## L12 CrPt3
r²SCAN results
volume of the unit cell: 59.12 Å³
number of atoms in the cell: 4

## Ba2Pd4Ge3Sb (P-4m2, #115)
r²SCAN results
volume of the unit cell: 219.7 Å³
number of formula units Z: 1

## EuZn2Al2 (I4/mmm)
r²SCAN results
cell volume: 194.1 Å³
number of atoms in the cell: 10
volume per atom: 19.41 Å³

## Ba2CaPo3 (P-3m1, #164)
r2SCAN+rVV10 results
volume of the unit cell (Z = 1): 250.0 Å³

## KLiF2 (I4_1/amd, #141)
HSE06 results
unit cell volume (16 atoms): 234.7 Å³
volume per atom: 14.67 Å³

## Co2AsPO8 (P-1, #2)
LDA results
volume of the unit cell: 115.0 Å³
number of formula units Z: 1
volume per atom: 9.580 Å³

## PbZnSeTe (R3m, #160)
AM05 results
unit cell volume (hexagonal axes, Z = 3): 312.3 Å³

## Ba2IrAgN (P4/mmm)
LDA results
volume of the conventional unit cell (5 atoms): 118.5 Å³

## Nb2Au3 (Fmmm, #69)
HSE06 results
unit cell volume (20 atoms): 346.6 Å³

## HgZnSSe (P3m1, #156)
RPBE results
conventional cell volume: 105.1 Å³
number of atoms in the cell: 4

## W2MoS6O3 (Cmmm, #65)
PBE results
cell volume V (24 atoms): 554.3 Å³

## CsClF6 (R-3m, #166)
PBEsol results
unit cell volume (hexagonal axes): 433.3 Å³
number of formula units Z: 3
volume per atom: 18.05 Å³

## SrNiZnSi2 (I-4m2, #119)
PBEsol results
unit cell volume: 169.2 Å³
number of atoms in the cell: 10

## rock-salt HfC (Fm-3m, #225)
SG4 results
volume of the conventional unit cell (Z = 4): 97.57 Å³

## PbGe (F-43m, #216)
PBEsol results
volume of the conventional unit cell (Z = 4): 251.1 Å³

## Li2TaO2 (P-3m1, #164)
vdW-DF-cx results
cell volume V: 46.14 Å³
number of atoms in the cell: 5

## PbSi2CGe2 (P3m1, #156)
PBE results
unit-cell volume: 113.9 Å³
number of formula units Z: 1
volume per atom: 18.98 Å³

## InAsSe (Pnma, #62)
r²SCAN results
unit-cell volume: 339.4 Å³
number of formula units Z: 4

## Ni2AgCuIn8 (P422)
MACE-MPA-0 (machine-learned potential) results
unit cell volume (12 atoms): 242.6 Å³

## β-Li3Sb
PET-OMAD-S (machine-learned potential) results
unit cell volume: 272.7 Å³
number of formula units Z: 4

## YB6 (Pm-3m, #221)
LDA results
unit cell volume: 66.14 Å³
number of atoms in the cell: 7

## MgAsSe3 (R-3, #148)
PET-OMAD-S+D3(BJ) (machine-learned potential) results
unit cell volume (hexagonal axes, Z = 6): 674.3 Å³

## Sc3PdGa5 (P-62m, #189)
HSE06 results
unit cell volume (9 atoms): 157.3 Å³

## HgZnTe2 (P3m1)
PBE results
cell volume V: 131.5 Å³
number of formula units Z: 1
volume per atom: 32.88 Å³

## MgCd4Te5 (Imm2, #44)
r²SCAN results
unit cell volume (20 atoms): 699.0 Å³
volume per atom: 34.95 Å³

## CaTiPd2 (P4/mmm, #123)
PBEsol results
conventional cell volume (4 atoms): 72.80 Å³

## Na2CdSnS4 (C2, #5)
r2SCAN+D3 results
unit cell volume (16 atoms): 413.8 Å³
volume per atom: 25.86 Å³

## LuRhH6 (R-3m)
PBEsol results
unit-cell volume (hexagonal axes, Z = 3): 181.8 Å³

## RbNp(PO4)2 (C2/m)
r2SCAN+U results
cell volume (24 atoms): 408.7 Å³
volume per atom: 17.03 Å³

## Zr4GeTe2 (I4/mcm, #140)
PBE results
unit cell volume (28 atoms): 637.6 Å³

## KCrF3 (I4/mcm, #140)
r2SCAN+U results
unit cell volume: 293.2 Å³
number of formula units Z: 4

## ZnHgSn2P3Sb (P1, #1)
PBE0 results
cell volume: 207.8 Å³
number of atoms in the cell: 8